Tl₂Pd₃PtS₆ (P3̄m1, no. 164)
functional: DFT-r2SCAN
distance to the convex hull: 0.0 meV/atom
cohesive energy per atom: 3.82 eV/atom
density ρ: 6.99 g cm⁻³
formation enthalpy with spin-orbit coupling: -0.474 eV/atom

WO(SO₄)₂ (P2₁/c, no. 14)
functional: r²SCAN+rVV10
distance to the convex hull: 0.0 meV/atom
cohesive energy per atom: 4.94 eV/atom
density ρ: 4.04 g cm⁻³
formation enthalpy with spin-orbit coupling: -1.588 eV/atom

Ba₃Ga₃N₅ (C2/c, no. 15)
functional: DFT-r2SCAN
distance to the convex hull: 8 meV/atom
cohesive energy per atom: 4.21 eV/atom
density ρ: 5.99 g cm⁻³
experiment: density = 6.004 g/cm³ (monoclinic, calculated from X-ray cell)

(NH4)2Mg3(SO4)3(OH)2·2H2O (Cmc21)
functional: r²SCAN+rVV10
distance to the convex hull: 0.0 meV/atom
cohesive energy per atom: 4.19 eV/atom
density ρ: 2.37 g cm⁻³

Ba₂IrO₄ (P4/mmm, no. 123)
functional: DFT-r2SCAN
distance to the convex hull: 20 meV/atom
cohesive energy per atom: 5.34 eV/atom
density ρ: 6.57 g cm⁻³
formation enthalpy with spin-orbit coupling: -2.126 eV/atom

C10H13NO (P1)
functional: r²SCAN+rVV10
distance to the convex hull: 106 meV/atom
cohesive energy per atom: 4.79 eV/atom
density ρ: 1.26 g cm⁻³

MgSi₁₆O₃₂ (P2/m, no. 10)
functional: DFT-r2SCAN
distance to the convex hull: 87 meV/atom
cohesive energy per atom: 6.32 eV/atom
density ρ: 1.98 g cm⁻³

La3O3Cl (R-3)
functional: DFT-r2SCAN
distance to the convex hull: 37 meV/atom
cohesive energy per atom: 6.31 eV/atom
density ρ: 5.46 g cm⁻³

C₅H₄Cl₂N₂O (Pna2₁, no. 33)
functional: r²SCAN+rVV10
distance to the convex hull: 336 meV/atom
cohesive energy per atom: 4.64 eV/atom
density ρ: 1.78 g cm⁻³

C5H8O3 (C2/c)
functional: r²SCAN+rVV10
distance to the convex hull: 152 meV/atom
cohesive energy per atom: 4.60 eV/atom
density ρ: 1.48 g cm⁻³

Sr₂HgNpO₆ (C2/m, no. 12)
functional: DFT-r2SCAN
distance to the convex hull: 62 meV/atom
cohesive energy per atom: 5.19 eV/atom
density ρ: 7.59 g cm⁻³
formation enthalpy with spin-orbit coupling: -2.672 eV/atom

PbBi₄S₇ (Cm, no. 8)
functional: r²SCAN+rVV10
distance to the convex hull: 8 meV/atom
cohesive energy per atom: 3.39 eV/atom
density ρ: 6.78 g cm⁻³
formation enthalpy with spin-orbit coupling: -0.353 eV/atom
experiment: PbBi4S7 (cannizzarite (bonchevite)): density = 6.611 g/cm³ (pycnometer)

Ca₆SeS₅ (C2/m, no. 12)
functional: DFT-r2SCAN
distance to the convex hull: 5 meV/atom
cohesive energy per atom: 4.92 eV/atom
density ρ: 2.81 g cm⁻³

BiSe₂ (C2/m, no. 12)
functional: r²SCAN+rVV10
distance to the convex hull: 40 meV/atom
cohesive energy per atom: 2.98 eV/atom
density ρ: 7.29 g cm⁻³
formation enthalpy with spin-orbit coupling: -0.241 eV/atom

AuInS2 (R-3m)
functional: DFT-r2SCAN
distance to the convex hull: 0.0 meV/atom
cohesive energy per atom: 3.47 eV/atom
density ρ: 6.55 g cm⁻³
formation enthalpy with spin-orbit coupling: -0.522 eV/atom

Na₂CeUTe₄ (P2/m, no. 10)
functional: r²SCAN+rVV10
distance to the convex hull: 0.0 meV/atom
cohesive energy per atom: 4.19 eV/atom
density ρ: 5.84 g cm⁻³
formation enthalpy with spin-orbit coupling: -1.342 eV/atom